Computed values

compound  space group  system  method  remark  substitutional energy [eV]
V2Se  P4/nmm  I on the Se site, 1 of 8 replaced  PET-MAD-S 1.6 (machine-learned potential)  doubtful: it includes the strain energy of another functional's geometry  1.57
Cu2CdSiS4  Pmn21  Ta substituting for Cd, 1 in 4  MS-PBEl  doubtful: it includes the strain energy of another functional's geometry  2.82
YCoSn  Pnma  Al substituting for Co, 1 in 8  PBEsol  -  0.00
chalcopyrite cadmium germanium arsenide  I-42d  Ag on the Cd site, 1 of 10 replaced  HSE06  -  1.28
AgCuIn4  Cccm  Pd on the Cu site, 1 of 6 replaced  r2SCAN+rVV10  doubtful  -1.33
HfSe  I4_1md  I on the Se site, 1 of 18 replaced  r2SCAN+SOC  doubtful: it includes the strain energy of another functional's geometry  3.38
Cr3C2 (chrome carbide)  Cmcm  In on the Cr site (site 1 of 2), 1 of 18 replaced  r2SCAN  -  4.37
CaMgSn6  P4/mmm  Y on the Ca site, 1 of 4 replaced  PBEsol  -  -0.24
hexagonal germania  -  Pd on the Ge site, 1 of 9 replaced  r2SCAN+rVV10  doubtful: it includes the strain energy of another functional's geometry  6.96
MgYSc4  P4/mmm  La on the Y site, 1 of 4 replaced  r2SCAN  -  0.04
Zr5C4N  C2/m  Ge on the C site (site 2 of 2), 1 of 12 replaced  PBEsol  -  2.47
NaPb2O6I  P2_1/c  F on the O site (site 3 of 3), 1 of 24 replaced  r2SCAN+rVV10  doubtful: it includes the strain energy of another functional's geometry  -0.52
Nb3Au  Pm-3n  Li substituting for Nb, 1 in 24  PBEsol  -  0.58
La12AgAl3  P4/mmm  Ge on the Al site (site 2 of 2), 1 of 6 replaced  PET-MAD-S 1.6 (machine-learned potential)  -  -0.67
hexagonal pentatitanium trisilicide  -  Ag on the Ti site (8-fold site), 1 of 30 replaced  LDA  doubtful: it includes the strain energy of another functional's geometry  2.37
Ag2FeSnSe4  Pmn21  V substituting for Sn, 1 in 4  r2SCAN+rVV10  doubtful: it includes the strain energy of another functional's geometry  -0.47
La2Pd4InAl  P-3m1  Cd on the In site, 1 of 4 replaced  PET-OMat-S (machine-learned potential)  -  0.38
Ta2RuSi2  C2/m  Ge on the Si site, 1 of 12 replaced  HSE06  doubtful: it includes the strain energy of another functional's geometry  0.92
Pa (protactinium)  I4/mmm  Y at a substitutional site, 1 of 32 replaced  PBEsol  -  0.98
Mg3ZnGe2O8  R-3m  Si on the Ge site, 1 of 4 replaced  HSE06  doubtful: it includes the strain energy of another functional's geometry  -3.04
Sr2LaInTe4  P2/m  I on the Te site (next to 2 In, 1 La and 3 Sr), 1 of 16 replaced  PET-OMat-S (machine-learned potential)  -  -0.08
wurtz-stannite MgCu2SiSe4  -  Pt on the Si site, 1 of 4 replaced  MACE-MPA-0 (machine-learned potential)  -  1.77
Y6NiIn2  P-62m  Lu substituting for Y (14-fold site), 1 in 18  PET-OMat-S (machine-learned potential)  -  -0.03
CaGeO3 perovskite  Pnma  Na substituting for Ca, 1 in 8  r2SCAN+D3(BJ)+SOC  -  5.30